Calculated properties

Q: What does HSE06 give for Cd2Mn3O8 (space group C2/m)?
A: The highest vibration at Γ, without the longitudinal shift, in HSE06 is 714 cm⁻¹, the strength of the strongest infrared line in HSE06 is 2400 km/mol per formula unit, the strength per volume of all the infrared lines in HSE06 is 82.82 km/mol per Å³, the share of the strongest infrared line in the strength of all, in HSE06 is 20 % and the frequency of the strongest infrared line in HSE06 is 418 cm⁻¹.